Calculated properties

r2SCAN gives Zn3NF3 (Pm-3m) a ΔE_hull of 50 meV atom⁻¹, an atomization energy per atom of 3.35 eV atom⁻¹ and a ρ of 5.81 g/cm3.
r²SCAN+rVV10 gives C20H32CoN6O12 (No. 2) a ΔE_hull of 281 meV atom⁻¹, an atomization energy per atom of 4.52 eV atom⁻¹ and a ρ of 1.60 g/cm3.
r2SCAN predicts that Rh3InSnS2 (No. 166) has a ΔE_hull of 0.0 meV atom⁻¹, an atomization energy per atom of 4.61 eV atom⁻¹, a ρ of 8.09 g/cm3 and a formation enthalpy with spin-orbit coupling of -0.624 eV atom⁻¹.
r2SCAN predicts that CaAgF4 (No. 140) has a ΔE_hull of 0.0 meV atom⁻¹, an atomization energy per atom of 4.21 eV atom⁻¹ and a ρ of 4.54 g/cm3.
r2SCAN gives LiEuF3 (No. 221) a ΔE_hull of 36 meV atom⁻¹, an atomization energy per atom of 4.97 eV atom⁻¹ and a ρ of 6.43 g/cm3.
r²SCAN+U predicts that CuFe2V3O12 (No. 2) has a ΔE_hull of 48 meV atom⁻¹ and a ρ of 3.71 g/cm3.
r2SCAN predicts that NaLiReCl6 (No. 163) has a ΔE_hull of 0.0 meV atom⁻¹, an atomization energy per atom of 3.43 eV atom⁻¹, a ρ of 3.38 g/cm3 and a formation enthalpy with spin-orbit coupling of -1.427 eV atom⁻¹.
r²SCAN+U predicts that Rb3CaV2F9 (P-3m1) has a ΔE_hull of 1 meV atom⁻¹ and a ρ of 4.05 g/cm3.
r²SCAN+rVV10 gives Cs2NaAs7 (No. 14) a ΔE_hull of 0.0 meV atom⁻¹, an atomization energy per atom of 2.87 eV atom⁻¹ and a ρ of 4.17 g/cm3.
When SrWO4 (I41/a) is measured, the formation enthalpy is -393 kcal/mol (298 K). When SrWO4 (scheelite, I41/a) is measured, the density is 6.35 g/cm³ (calculated from X-ray cell). r2SCAN predicts that strontium tungstate (No. 36) has a ΔE_hull of 99 meV atom⁻¹, an atomization energy per atom of 6.31 eV atom⁻¹, a ρ of 6.89 g/cm3 and a formation enthalpy with spin-orbit coupling of -2.782 eV atom⁻¹.
r2SCAN gives Na3Li3ZnF8 (No. 166) a ΔE_hull of 46 meV atom⁻¹, an atomization energy per atom of 4.03 eV atom⁻¹ and a ρ of 3.14 g/cm3.
r2SCAN predicts that Sr2YNbO6 (Pn-3) has a ΔE_hull of 24 meV atom⁻¹, an atomization energy per atom of 6.48 eV atom⁻¹ and a ρ of 5.28 g/cm3.
r²SCAN+U predicts that Ag2MgMnO4 (P2/m) has a ΔE_hull of 0.0 meV atom⁻¹ and a ρ of 6.29 g/cm3.
r2SCAN predicts that Sr2InTaO6 (No. 225) has a ΔE_hull of 38 meV atom⁻¹, an atomization energy per atom of 6.04 eV atom⁻¹, a ρ of 6.90 g/cm3 and a formation enthalpy with spin-orbit coupling of -2.937 eV atom⁻¹.
r²SCAN+rVV10 predicts that (NO2)TaF6 (No. 65) has a ΔE_hull of 0.0 meV atom⁻¹, an atomization energy per atom of 4.80 eV atom⁻¹, a ρ of 4.35 g/cm3 and a formation enthalpy with spin-orbit coupling of -2.379 eV atom⁻¹.
r²SCAN+rVV10 gives Na2BiAuCl6 (No. 1) a ΔE_hull of 53 meV atom⁻¹, an atomization energy per atom of 3.02 eV atom⁻¹, a ρ of 4.17 g/cm3 and a formation enthalpy with spin-orbit coupling of -1.319 eV atom⁻¹.
r²SCAN+rVV10 predicts that FrHBrCl (No. 6) has a ΔE_hull of 28 meV atom⁻¹, a ρ of 3.81 g/cm3 and a formation enthalpy with spin-orbit coupling of -1.291 eV atom⁻¹.
r²SCAN+rVV10 predicts that C17H20O (Cc) has a ΔE_hull of 155 meV atom⁻¹, an atomization energy per atom of 4.84 eV atom⁻¹ and a ρ of 1.26 g/cm3.
r²SCAN+rVV10 gives Ca3MgBr6Cl2 (C2/m) a ΔE_hull of 27 meV atom⁻¹, an atomization energy per atom of 3.92 eV atom⁻¹ and a ρ of 3.28 g/cm3.
r²SCAN+rVV10 predicts that SrHgNpBr6 (P312) has a ΔE_hull of 167 meV atom⁻¹, an atomization energy per atom of 3.45 eV atom⁻¹, a ρ of 4.70 g/cm3 and a formation enthalpy with spin-orbit coupling of -1.602 eV atom⁻¹.
r²SCAN+rVV10 gives Rb3U2NpTe6 (No. 12) a ΔE_hull of 0.0 meV atom⁻¹, an atomization energy per atom of 4.18 eV atom⁻¹, a ρ of 6.16 g/cm3 and a formation enthalpy with spin-orbit coupling of -1.262 eV atom⁻¹.
r²SCAN+U predicts that Li3CuFe2O6 (No. 12) has a ΔE_hull of 28 meV atom⁻¹ and a ρ of 4.51 g/cm3.
r2SCAN predicts that RbBaRhF6 (F-43m) has a ΔE_hull of 0.0 meV atom⁻¹, an atomization energy per atom of 4.44 eV atom⁻¹ and a ρ of 5.20 g/cm3.
r²SCAN+rVV10 gives Rb3LaBi2S6 (No. 12) a ΔE_hull of 0.0 meV atom⁻¹, an atomization energy per atom of 3.88 eV atom⁻¹, a ρ of 4.80 g/cm3 and a formation enthalpy with spin-orbit coupling of -1.297 eV atom⁻¹.
r²SCAN+rVV10 predicts that LaYH2Cl4 (P-6m2) has a ΔE_hull of 44 meV atom⁻¹, an atomization energy per atom of 4.43 eV atom⁻¹ and a ρ of 3.66 g/cm3.
r2SCAN gives yttrium oxide hydroxide nitrate (No. 4) a ΔE_hull of 0.0 meV atom⁻¹, an atomization energy per atom of 5.01 eV atom⁻¹ and a ρ of 3.57 g/cm3.
r2SCAN gives ZrTeO5 (C2/c) a ΔE_hull of 0.0 meV atom⁻¹, an atomization energy per atom of 5.33 eV atom⁻¹, a ρ of 5.61 g/cm3 and a formation enthalpy with spin-orbit coupling of -2.157 eV atom⁻¹.
r2SCAN predicts that SrCa2PN (No. 123) has a ΔE_hull of 57 meV atom⁻¹, an atomization energy per atom of 3.95 eV atom⁻¹ and a ρ of 3.15 g/cm3.
r²SCAN+U predicts that Eu3Mn2AmO8 (No. 38) (remark: One compound that might be among its lowest competing phases, EuMn4Am3O12 (structure by analogy, space group Pm, with 20 atoms in its primitive cell), went uncalculated, so the energy above the hull may be too low) has a ΔE_hull of 30 meV atom⁻¹.
In experiments on Li2O2 (P63/mmc), the density is 2.31 g/cm³. r2SCAN predicts that hexagonal lithium peroxide (No. 194) has a ΔE_hull of 0.0 meV atom⁻¹, an atomization energy per atom of 3.74 eV atom⁻¹ and a ρ of 2.39 g/cm3.
Experiment gives Bi2(SeO3)3 (phase not stated) a formation enthalpy of -1404.6 kJ/mol (polycrystal, 298.15 K, solution calorimetry). r2SCAN gives bismuth selenite (No. 14) a ΔE_hull of 0.0 meV atom⁻¹, an atomization energy per atom of 3.75 eV atom⁻¹, a ρ of 6.07 g/cm3 and a formation enthalpy with spin-orbit coupling of -0.975 eV atom⁻¹.
r2SCAN predicts that Ba12CaAg5 (No. 71) has a ΔE_hull of 19 meV atom⁻¹, an atomization energy per atom of 2.41 eV atom⁻¹ and a ρ of 4.30 g/cm3.